Calculated properties

DFT (r2SCAN) run on EuZnIO6 (P312) finished: average volume of europium atoms by Bader partitioning = 16.0 Å^3, average volume of zinc atoms by Bader partitioning = 8.7 Å^3, average volume of iodine atoms by Bader partitioning = 8.3 Å^3, average volume of oxygen atoms by Bader partitioning = 13.9 Å^3